{"formula": "V3Al2N", "sg": "P4132, no. 213", "xc": "DFT (r2SCAN)", "absorption of a small sphere in water (400 to 700 nm) [μm²/μm³]": 14, "absorption of a small sphere in water (700 to 1350 nm) [μm²/μm³]": 5.2}
{"formula": "SrCeTi2O6", "sg": "I-42m", "xc": "r2SCAN+U", "absorption of a small sphere in water (400 to 700 nm) [μm²/μm³]": 2.3, "absorption of a small sphere in water (700 to 1350 nm) [μm²/μm³]": 12}
{"formula": "CaRhSi3", "sg": "I4mm, no. 107", "xc": "DFT (r2SCAN)", "absorption of a small sphere in water (400 to 700 nm) [μm²/μm³]": 17, "absorption of a small sphere in water (700 to 1350 nm) [μm²/μm³]": 4.7}
{"formula": "ScMn4P2", "sg": "P42/mnm, no. 136", "xc": "DFT (r2SCAN)", "absorption of a small sphere in water (400 to 700 nm) [μm²/μm³]": 14, "absorption of a small sphere in water (700 to 1350 nm) [μm²/μm³]": 4.7}